Calculated properties

Q: What does r2SCAN meta-GGA give for Y6CdTcSi8O28 (space group P1)?
A: The mass density is 4.26 g/cm^3, the signed distance to the hull of all other phases (positive above) is 40 meV/atom and the cohesive energy is 6.56 eV atom⁻¹.

Task: estimate the r²SCAN+rVV10 result for a-Hf-Si-Sr-O (cation ratio Hf:Si:Sr = 52:32:16) (remark: a learned potential made the glass).
Answer: ρ 6.15 g/cm^3

Task: estimate the r²SCAN+rVV10 result for Zn2TiTe4 (zinc titanium telluride) (space group Pnnm, #58) (non-spin-polarized).
Answer: mass density 5.90 g/cm^3, cohesive energy 3.22 eV atom⁻¹ and electronic DOS g(E_F) 0.181 per eV per atom

Q: What does r2SCAN meta-GGA give for intermetallic FeRu2Bi (space group Fm-3m, #225)?
A: The mass density is 12.27 g/cm^3, the signed distance to the hull of all other phases (positive above) is 298 meV/atom, the cohesive energy is 4.59 eV atom⁻¹ and the electronic DOS g(E_F) is 0.46 per eV per atom.